ZrRuFeSn (F-43m) (+0.8% uniaxial strain along [110]) was studied in PBEsol, where its lowest Γ-point phonon frequency excluding acoustic modes (imaginary reported as negative) equals 190.6 cm-1.
Within HSE06, Ta2GaC MAX phase is found to have a lowest Γ-point phonon frequency excluding acoustic modes (imaginary reported as negative) of 64.03 cm-1.
cubic LiTiRuBi (F-43m, No. 216) was studied in PBEsol, where its lowest Γ-point phonon frequency excluding acoustic modes (imaginary reported as negative) equals 171.2 cm-1 and its birefringence (ne − no) equals 0.000.
tetragonal BaMgAsCl (P4/nmm, No. 129) was studied in PBEsol, where its lowest Γ-point phonon frequency excluding acoustic modes (imaginary reported as negative) equals 54.43 cm-1, its mean electronic dielectric constant ε∞ equals 6.800, its long-wavelength index of refraction (isotropic average) equals 2.608 and its birefringence (ne − no) equals -0.320.
tetragonal La3In2 (I4/mmm, No. 139) was studied in PBEsol, where its lowest Γ-point phonon frequency excluding acoustic modes (imaginary reported as negative) equals 36.48 cm-1.
cubic BaPdTe (F-43m, No. 216) (constrained to the CaPdTe lattice) was studied in PET-OMat-S (machine-learned potential), where its lowest Γ-point phonon frequency excluding acoustic modes (imaginary reported as negative) equals 115.3 cm-1.
tetragonal Sc4Ru (I4/m, No. 87) was studied in PBEsol, where its lowest Γ-point phonon frequency excluding acoustic modes (imaginary reported as negative) equals 114.1 cm-1.
RhCuTe4 (P2/m) (at 8 GPa) was studied in HSE06, where its lowest Γ-point phonon frequency excluding acoustic modes (imaginary reported as negative) equals 74.73 cm-1.
tetragonal LaPdPb2Si (I4mm, No. 107) was studied in PBEsol, where its lowest Γ-point phonon frequency excluding acoustic modes (imaginary reported as negative) equals 60.21 cm-1.
AgAuHgSiSeTe3 (P1) was studied in PET-OMAD-S (machine-learned potential), where its lowest Γ-point phonon frequency excluding acoustic modes (imaginary reported as negative) equals 20.94 cm-1.
Within r2SCAN, tetragonal HfTaNb2Ge2 (I4mm, No. 107) is found to have a lowest Γ-point phonon frequency excluding acoustic modes (imaginary reported as negative) of 78.93 cm-1.
tetragonal VCo3Al2 (P4/mmm, No. 123) (constrained to the ZrCo3Al2 lattice) was studied in r2SCAN, where its lowest Γ-point phonon frequency excluding acoustic modes (imaginary reported as negative) equals 133.6 cm-1.